First-principles data

Q: What does DFT-r2SCAN give for PdRhLi<sub>3</sub> in R-3m, No. 166?
A: The unit-cell volume (hexagonal axes, 30 atoms) is 408.9 Å³ and the volume per atom is 13.63 Å³.

Task: estimate the MACE-MPA-0 (machine-learned potential) result for Nb<sub>5</sub>Si<sub>3</sub> in I4/mcm, No. 140.
Answer: cell volume (32 atoms) 516.0 Å³

Task: estimate the PET-OMat-S (machine-learned potential) result for TiHfGe in Ima2, No. 46.
Answer: unit cell volume (12 atoms) 216.0 Å³

Task: estimate the DFT-PBEsol result for LiCuInS3 in Imm2.
Answer: unit cell volume (12 atoms) 223.0 Å³

Q: What does r²SCAN+U give for CuEu<sub>2</sub>Ge<sub>4</sub>O<sub>12</sub> in P-1, No. 2?
A: The unit cell volume is 259.0 Å³, the number of formula units Z is 1 and the volume per atom is 13.63 Å³.

Task: estimate the SevenNet-l3i5 (machine-learned potential) result for AuCs<sub>2</sub>Br<sub>4</sub> in I4/mmm, No. 139.
Answer: cell volume 554.3 Å³ and number of atoms in the cell 14

Task: estimate the r²SCAN+rVV10 result for MoCuCl<sub>5</sub> in C2/m, No. 12.
Answer: unit-cell volume (28 atoms) 610.7 Å³

Task: estimate the r²SCAN+rVV10 result for AuCeSb in P6<sub>3</sub>/mmc, No. 194.
Answer: unit cell volume (Z = 4) 312.5 Å³

Q: What does DFT-r2SCAN give for BaSrIn2Se5 in Pna21?
A: The unit cell volume (36 atoms) is 1168 Å³.

Q: What does PET-OMat-S+D3(BJ) (machine-learned potential) give for Al<sub>2</sub>GaPSb<sub>2</sub> in P3m1, No. 156?
A: The unit cell volume is 309.9 Å³ and the number of atoms in the cell is 12.

Q: What does DFT-r2SCAN give for ordered Ta<sub>1.5</sub>Nb<sub>0.5</sub>Si in Fmm2, No. 42?
A: The cell volume V (24 atoms) is 385.9 Å³ and the volume per atom is 16.08 Å³.

Task: estimate the r²SCAN+D3(BJ)-ATM result for WTiGe<sub>2</sub>Si<sub>2</sub> in F222, No. 22.
Answer: unit cell volume 345.3 Å³, number of formula units Z 4 and volume per atom 14.39 Å³